First-principles data

Q: What does DFT (r2SCAN) give for wakefieldite (VYO₄)?
A: The density ρ is 4.24 g cm⁻³, the energy relative to the most stable decomposition products is -200 meV atom⁻¹ and the cohesive energy Ec is 6.65 eV atom⁻¹.
Experimentally, VYO4 (I41/amd) has a density of 4.25 g/cm³ (zircon type, synthetic).

Q: What does DFT (r2SCAN) give for SrMgRhGe2 (space group I-4m2)?
A: The imaginary part of the interband dielectric function at 3 eV is 11 and the imaginary part of the interband dielectric function at 5 eV is 7.7.

Task: estimate the r²SCAN+D4 result for a (100) slab of tetragonal In₅AsSb₄ (space group I4̄) (10.2 Å film) (remark: doubtful: the cells may differ in a second way, such as a distortion that only some of them made, so their differences needn't come from the stated change).
Answer: surface energy 0.69 J/m^2

Task: estimate the DFT (LDA) result for Cs2K2ZnAs2 (space group R-3m).
Answer: volume 37.1 Å³/atom

Task: estimate the hybrid DFT (HSE06) result for tetragonal MgHg₃S₄ (magnesium mercury sulfide) (space group I4̄2m).
Answer: computed bandgap energy 1.34 eV

Task: estimate the hybrid DFT (HSE06) result for cubic intermetallic Ta₆NiPt (space group Pm3̄).
Answer: softest optical mode frequency at q = 0 (negative if unstable) 86.90 1/cm

Task: estimate the DFT (r2SCAN) result for orthorhombic Ge₂MoO₆ (space group Pbcn).
Answer: volume 9.8 Å³/atom

Task: estimate the PBEsol with spin–orbit coupling result for tetragonal HfZr₄C₅ (hafnium zirconium carbide) (space group I4/mmm).
Answer: unscreened plasma frequency 3.0 eV, Fermi velocity vF (rms) 0.60 ×10⁶ m/s, ω_log 42 meV, coupling-weighted RMS phonon energy 52 meV, λ⟨(ħω)²⟩ 420 meV² and phonon energy at which the cumulative electron-phonon coupling λ(ω) reaches half its total 57 meV

Q: What does DFT (r2SCAN) give for monoclinic Bi₃Ba₆IBr₂ (space group C2/m) (on the lattice of Sr6Bi3IBr2)?
A: The ⟨dNN⟩ is 3.359 angstrom and the mean bond length between the Ba site and its 6 nearest neighbours is 3.400 angstrom.

Task: estimate the r²SCAN+rVV10 result for rhombohedral KTlSn₂Br₆ (potassium thallium tin bromide) (space group R3).
Answer: mean energy of the filled tin 5s states measured from the valence band edge -5.03 eV, Sn 5p orbital occupancy per atom 1.5, Br 4p orbital occupancy per atom 5.4 and mean energy of the filled bromine 4p states measured from the valence band edge -2.19 eV

Task: estimate the DFT (r2SCAN) result for triclinic Sr₄Zr₄O₁₁ (strontium zirconium oxide) (space group P1).
Answer: Fröhlich coupling constant α for electrons 2.44, electron-polaron binding energy Eb 163 meV, polaron-renormalized electron effective mass 1.9 m_e, hole polaron coupling constant (Froehlich alpha) 2.72 and polaron binding energy Ep (holes) 185 meV

Q: What does r²SCAN+U give for orthorhombic CsFeHPO₄F₂ (space group C222₁)?
A: The highest spin moment in any atom-centred sphere is 4.05 μB and the E(best non-AM order) − E(best AM order) is -0.7 meV per magnetic atom.